crystal, symmetry, method, remark, result
MgGa₃, "Pm3̄m, No. 221", GGA-PBE, -, conventional cell volume 75.04 Å³; number of formula units Z 1
Pd₁₀ZnAg, "C2/m, No. 12", HSE, -, cell volume V 361.0 Å³; number of atoms in the cell 24
Fe₃Ni₂Pt₆Sn₂, "I4̄3m, No. 217", r²SCAN, -, unit cell volume 777.4 Å³; number of formula units Z 4
Sr₂Pt₄Ge₃As, "P4̄m2, No. 115", r²SCAN, -, cell volume V 198.2 Å³; number of atoms in the cell 10
SrCd₂As₂, "I4/mmm, No. 139", r²SCAN, -, cell volume (10 atoms) 252.7 Å³; volume per atom 25.27 Å³
GeO, "Pnma, No. 62", vdW-DF3-opt2, -, unit cell volume 128.1 Å³; number of formula units Z 4; volume per atom 16.01 Å³
HgCd₃S₂Se₂, "Cm, No. 8", PET-MAD-S 1.6 (machine-learned potential), -, unit-cell volume (16 atoms) 436.3 Å³; volume per atom 27.27 Å³
Nb₄ZnC₂P, "P6̄m2, No. 187", HSE, -, volume of the conventional unit cell (8 atoms) 111.8 Å³; volume per atom 13.97 Å³
Hg₂InAlCl₄, "Cm, No. 8", AM05, doubtful: it relaxed to a cell whose proportions differ from the given one's by over 8%, unit cell volume 443.6 Å³; number of formula units Z 2; volume per atom 27.73 Å³
Rb₂(OH)Cl, "P2₁/m, No. 11", r²SCAN+rVV10, -, unit-cell volume (10 atoms) 233.4 Å³
Sr₂RhIr₃Ge₄, "P4̄m2, No. 115", r²SCAN, -, cell volume V (10 atoms) 187.9 Å³; volume per atom 18.79 Å³
AgAu5, Cm, r²SCAN, -, unit cell volume (Z = 2) 210.4 Å³; volume per atom 17.53 Å³
Ca₅Mn₅O₁₃, "P4/m, No. 83", GGA-PBEsol, not the ground state, volume of the unit cell (23 atoms) 256.3 Å³
NbTiSi, I4/mmm, GGA-PBEsol, -, unit cell volume 185.0 Å³; number of formula units Z 4
Sr₂MnZnO₂S₂, "P3m1, No. 156", PET-OMat-S (machine-learned potential), -, unit-cell volume 162.7 Å³; number of atoms in the cell 8
SrCaNCl, "R3m, No. 160", r²SCAN+D4, -, unit cell volume (hexagonal axes) 248.7 Å³; number of atoms in the cell 12
Sc2InN3, P-3m1, DFT-LDA, -, volume of the conventional unit cell (Z = 2) 136.4 Å³
Nb3AsP2, Fdd2, r²SCAN, -, cell volume 790.5 Å³; number of formula units Z 8
TiNbCN, R3m, rev-vdW-DF2, -, conventional cell volume (hexagonal axes) 125.8 Å³; number of formula units Z 3
Ru₂IrAg, "Pmmm, No. 47", rev-vdW-DF2, -, unit cell volume 58.51 Å³; number of formula units Z 1
Ca4SiBi, C2/c, r²SCAN, -, unit cell volume 767.0 Å³; number of formula units Z 4
Co2PtNi2, R-3m, PET-OMat-S (machine-learned potential), -, "cell volume V (hexagonal axes, 15 atoms) 181.4 Å³"
NaFe2IO6, R3, SevenNet-0 (machine-learned potential), -, "unit cell volume (hexagonal axes, Z = 3) 370.9 Å³"
Sc₅AsS₄, "Immm, No. 71", r²SCAN, -, cell volume (Z = 2) 365.0 Å³
cubic perovskite SrZrO₃, -, GGA-PBEsol, -, unit cell volume (Z = 1) 70.36 Å³; volume per atom 14.07 Å³
Cs₂MgMnF₆, "P4/mmm, No. 123", PBEsol+U, -, cell volume V 152.9 Å³; number of formula units Z 1
VFe₁₀Pd₁₂C₆, "F4̄3m, No. 216", GGA-PBE, -, volume of the unit cell 1380 Å³; number of atoms in the cell 116
HfZrVN₃, "Imm2, No. 44", SevenNet-l3i5 (machine-learned potential), -, unit cell volume (Z = 2) 132.5 Å³
C₂₂H₂₂N₄, "P1̄, No. 2", r²SCAN+rVV10, -, conventional cell volume (48 atoms) 416.6 Å³
Ta2VOs, Fm-3m, r²SCAN, -, cell volume V (Z = 4) 252.2 Å³
CsNa₂Bi, "R3̄m, No. 166", GGA-PBEsol, -, unit cell volume (hexagonal axes) 468.9 Å³; number of atoms in the cell 12
ScRhGe, "Pnma, No. 62", r²SCAN, -, unit cell volume 199.7 Å³; number of atoms in the cell 12; volume per atom 16.64 Å³